Calculated properties

compound, symmetry, theory, result
CsSnSbI6, P312, r2SCAN+rVV10, Bader partial charge averaged over Cs sites 0.83 e; Bader partial charge averaged over Sn sites 1.00 e; Bader partial charge averaged over Sb sites 1.09 e; Bader partial charge averaged over I sites -0.49 e
Rb3Np3SnS8, "R-3m, #166", r2SCAN+rVV10, Bader partial charge averaged over Rb sites 0.81 e; Bader partial charge averaged over Np sites 1.94 e; Bader partial charge averaged over Sn sites 1.37 e; Bader partial charge averaged over S sites -1.20 e
Ti12Zn3Sn, "Pmmm, #47", r2SCAN meta-GGA, Bader partial charge averaged over Ti sites 0.57 e; Bader partial charge averaged over Zn sites -1.68 e; Bader partial charge averaged over Sn sites -1.82 e
BaCr3(BO3)4, R32, r2SCAN+U, Bader partial charge averaged over Ba sites 1.62 e; Bader partial charge averaged over Cr sites 2.02 e; Bader partial charge averaged over B sites 2.41 e; Bader partial charge averaged over O sites -1.45 e
CuSnOS, "P4/nmm, #129", r2SCAN+rVV10, Bader partial charge averaged over Cu sites 0.69 e; Bader partial charge averaged over Sn sites 1.37 e; Bader partial charge averaged over O sites -1.34 e; Bader partial charge averaged over S sites -0.72 e
YPt2Sn2, "P4/nmm, #129", r2SCAN meta-GGA, Bader partial charge averaged over Y sites 1.81 e; Bader partial charge averaged over Pt sites -1.41 e; Bader partial charge averaged over Sn sites 0.50 e
LaY2In, "Imm2, #44", r2SCAN meta-GGA, Bader partial charge averaged over La sites 0.46 e; Bader partial charge averaged over Y sites 0.76 e; Bader partial charge averaged over In sites -1.97 e
NaO3, "Imm2, #44", r2SCAN meta-GGA, Bader partial charge averaged over Na sites 0.89 e; Bader partial charge averaged over O sites -0.30 e
Fe3GaSn2, "P6/mmm, #191", r2SCAN meta-GGA, Bader partial charge averaged over Fe sites -0.01 e; Bader partial charge averaged over Ga sites 0.03 e; Bader partial charge averaged over Sn sites 0.01 e
Y3Cu4Ge2, "P-62m, #189", r2SCAN meta-GGA, Bader partial charge averaged over Y sites 1.64 e; Bader partial charge averaged over Cu sites -0.48 e; Bader partial charge averaged over Ge sites -1.50 e
BaMg2PtSi, I4mm, r2SCAN meta-GGA, Bader partial charge averaged over Ba sites 1.24 e; Bader partial charge averaged over Mg sites 1.48 e; Bader partial charge averaged over Pt sites -2.40 e; Bader partial charge averaged over Si sites -1.80 e
NaInHfCl6, "P-31c, #163", r2SCAN+rVV10, Bader partial charge averaged over Na sites 0.88 e; Bader partial charge averaged over In sites 0.86 e; Bader partial charge averaged over Hf sites 2.50 e; Bader partial charge averaged over Cl sites -0.71 e
BiTeCl, "P6_3mc, #186", r2SCAN+rVV10, Bader partial charge averaged over Bi sites 1.07 e; Bader partial charge averaged over Te sites -0.39 e; Bader partial charge averaged over Cl sites -0.68 e
Ti2AlC, "R-3m, #166", r2SCAN meta-GGA, Bader partial charge averaged over Ti sites 1.45 e; Bader partial charge averaged over Al sites -0.85 e; Bader partial charge averaged over C sites -2.06 e
Sr2CoScO6, "C2/m, #12", r2SCAN+U, Bader partial charge averaged over Sr sites 1.63 e; Bader partial charge averaged over Co sites 1.78 e; Bader partial charge averaged over Sc sites 2.05 e; Bader partial charge averaged over O sites -1.18 e
Pd6Ga2P, "P-62m, #189", r2SCAN meta-GGA, Bader partial charge averaged over Pd sites -0.21 e; Bader partial charge averaged over Ga sites 0.61 e; Bader partial charge averaged over P sites 0.02 e
GaSnTaO6, "P-31c, #163", r2SCAN meta-GGA, Bader partial charge averaged over Ga sites 2.02 e; Bader partial charge averaged over Sn sites 2.65 e; Bader partial charge averaged over Ta sites 3.04 e; Bader partial charge averaged over O sites -1.29 e
SrCu2P2, I4/mmm, r2SCAN meta-GGA, Bader partial charge averaged over Sr sites 1.39 e; Bader partial charge averaged over Cu sites 0.18 e; Bader partial charge averaged over P sites -0.88 e
BaAu4Al, "C2/m, #12", r2SCAN meta-GGA, Bader partial charge averaged over Ba sites 1.38 e; Bader partial charge averaged over Au sites -0.84 e; Bader partial charge averaged over Al sites 1.96 e
CsRbSiTe3, "C2/m, #12", r2SCAN+rVV10, Bader partial charge averaged over Cs sites 0.78 e; Bader partial charge averaged over Rb sites 0.80 e; Bader partial charge averaged over Si sites 0.97 e; Bader partial charge averaged over Te sites -0.85 e
TlCrBr3, "Pm-3m, #221", r2SCAN+U+rVV10, Bader partial charge averaged over Tl sites 0.76 e; Bader partial charge averaged over Cr sites 1.26 e; Bader partial charge averaged over Br sites -0.67 e
CsCeS2F, P21/m, r2SCAN+rVV10, Bader partial charge averaged over Cs sites 0.86 e; Bader partial charge averaged over Ce sites 2.08 e; Bader partial charge averaged over S sites -1.10 e; Bader partial charge averaged over F sites -0.76 e
Sc5HfIn2, "Pbam, #55", r2SCAN meta-GGA, Bader partial charge averaged over Sc sites 1.01 e; Bader partial charge averaged over Hf sites -0.70 e; Bader partial charge averaged over In sites -2.18 e
ScHfPt2, "Cmcm, #63", r2SCAN meta-GGA, Bader partial charge averaged over Sc sites 1.67 e; Bader partial charge averaged over Hf sites 1.87 e; Bader partial charge averaged over Pt sites -1.77 e